First-principles data

DFT-r2SCAN predicts that TaNiCuAl (F-43m, cubic) has a plasma frequency of 4.80 eV, a rms Fermi velocity of 5.26 ×10⁵ m/s and a resistivity times mean free path of 11.6 ×10⁻¹⁶ Ω m².

DFT-r2SCAN predicts that Ti6GeBi2 (P-62m, hexagonal) has a plasma frequency of 1.47 eV, a rms Fermi velocity of 1.68 ×10⁵ m/s, a resistivity times mean free path of 42.7 ×10⁻¹⁶ Ω m², a lowest plasma frequency of 1.44 eV, a highest plasma frequency of 1.52 eV and a resistivity times mean free path along best axis of 36.2 ×10⁻¹⁶ Ω m².

r2SCAN+rVV10 predicts that La6CoPt2Br3 (C2/m, monoclinic) has a plasma frequency of 2.16 eV, a rms Fermi velocity of 2.79 ×10⁵ m/s, a resistivity times mean free path of 31.9 ×10⁻¹⁶ Ω m², a lowest plasma frequency of 0.91 eV, a highest plasma frequency of 2.59 eV and a resistivity times mean free path along best axis of 22.4 ×10⁻¹⁶ Ω m².

DFT-r2SCAN gives ordered ScHf0.75Zr0.25 (C2/m, monoclinic) a plasma frequency of 3.04 eV, a rms Fermi velocity of 2.45 ×10⁵ m/s, a resistivity times mean free path of 14.1 ×10⁻¹⁶ Ω m², a lowest plasma frequency of 2.80 eV, a highest plasma frequency of 3.32 eV and a resistivity times mean free path along best axis of 12.3 ×10⁻¹⁶ Ω m².

DFT-r2SCAN gives Ca4AuBi (P21/m, monoclinic) a plasma frequency of 1.76 eV, a rms Fermi velocity of 3.27 ×10⁵ m/s, a resistivity times mean free path of 55.2 ×10⁻¹⁶ Ω m², a lowest plasma frequency of 1.42 eV, a highest plasma frequency of 2.13 eV and a resistivity times mean free path along best axis of 41.0 ×10⁻¹⁶ Ω m².

DFT-r2SCAN gives Ag3Ga (P-6m2, hexagonal) a plasma frequency of 7.37 eV, a rms Fermi velocity of 11.9 ×10⁵ m/s, a resistivity times mean free path of 11.5 ×10⁻¹⁶ Ω m², a lowest plasma frequency of 7.14 eV, a highest plasma frequency of 7.80 eV and a resistivity times mean free path along best axis of 11.3 ×10⁻¹⁶ Ω m².

DFT-r2SCAN gives Sc6MgFe2 (Immm) a plasma frequency of 1.76 eV, a rms Fermi velocity of 1.50 ×10⁵ m/s, a resistivity times mean free path of 26.9 ×10⁻¹⁶ Ω m², a lowest plasma frequency of 1.42 eV, a highest plasma frequency of 2.04 eV and a resistivity times mean free path along best axis of 20.5 ×10⁻¹⁶ Ω m².

r2SCAN+U+rVV10 gives CuPtCl5 (C2/c, monoclinic) a plasma frequency of 0.52 eV, a rms Fermi velocity of 1.18 ×10⁵ m/s, a resistivity times mean free path of 252 ×10⁻¹⁶ Ω m², a lowest plasma frequency of 0.29 eV, a highest plasma frequency of 0.80 eV and a resistivity times mean free path along best axis of 128 ×10⁻¹⁶ Ω m².

DFT-r2SCAN gives YNb4N6 (Cmcm, orthorhombic) a plasma frequency of 2.71 eV, a rms Fermi velocity of 4.04 ×10⁵ m/s, a resistivity times mean free path of 31.5 ×10⁻¹⁶ Ω m², a lowest plasma frequency of 1.18 eV, a highest plasma frequency of 4.38 eV and a resistivity times mean free path along best axis of 13.1 ×10⁻¹⁶ Ω m².

DFT-r2SCAN gives Sc3PtSn3 (C2/m, monoclinic) a plasma frequency of 2.31 eV, a rms Fermi velocity of 2.91 ×10⁵ m/s, a resistivity times mean free path of 29.6 ×10⁻¹⁶ Ω m², a lowest plasma frequency of 1.76 eV, a highest plasma frequency of 2.66 eV and a resistivity times mean free path along best axis of 22.6 ×10⁻¹⁶ Ω m².

DFT-r2SCAN gives CoRhSb2 (P-3m1, trigonal) a plasma frequency of 4.68 eV, a rms Fermi velocity of 5.65 ×10⁵ m/s, a resistivity times mean free path of 13.3 ×10⁻¹⁶ Ω m², a lowest plasma frequency of 4.07 eV, a highest plasma frequency of 4.96 eV and a resistivity times mean free path along best axis of 11.8 ×10⁻¹⁶ Ω m².

DFT-r2SCAN gives Ca12Pd6Bi (Im-3, cubic) a plasma frequency of 2.02 eV, a rms Fermi velocity of 2.90 ×10⁵ m/s and a resistivity times mean free path of 39.4 ×10⁻¹⁶ Ω m².

DFT-r2SCAN predicts that Y3IrCu3 (C2/m, monoclinic) has a plasma frequency of 3.07 eV, a rms Fermi velocity of 3.49 ×10⁵ m/s, a resistivity times mean free path of 19.6 ×10⁻¹⁶ Ω m², a lowest plasma frequency of 2.42 eV, a highest plasma frequency of 3.81 eV and a resistivity times mean free path along best axis of 12.9 ×10⁻¹⁶ Ω m².

DFT-r2SCAN gives Ce4Rh4Si3 (C2/c, monoclinic) a plasma frequency of 1.40 eV, a rms Fermi velocity of 1.32 ×10⁵ m/s, a resistivity times mean free path of 42.5 ×10⁻¹⁶ Ω m², a lowest plasma frequency of 1.23 eV, a highest plasma frequency of 1.54 eV and a resistivity times mean free path along best axis of 35.9 ×10⁻¹⁶ Ω m².

DFT-r2SCAN predicts that Sm2Co3Ge5 (Ibam, orthorhombic) has a plasma frequency of 2.62 eV, a rms Fermi velocity of 2.92 ×10⁵ m/s, a resistivity times mean free path of 23.1 ×10⁻¹⁶ Ω m², a lowest plasma frequency of 2.49 eV, a highest plasma frequency of 2.74 eV and a resistivity times mean free path along best axis of 22.4 ×10⁻¹⁶ Ω m².

DFT-r2SCAN predicts that CaMnAs2 (P4/nmm, tetragonal) has a plasma frequency of 4.43 eV, a rms Fermi velocity of 8.93 ×10⁵ m/s, a resistivity times mean free path of 33.3 ×10⁻¹⁶ Ω m², a lowest plasma frequency of 0.18 eV, a highest plasma frequency of 5.42 eV and a resistivity times mean free path along best axis of 22.3 ×10⁻¹⁶ Ω m².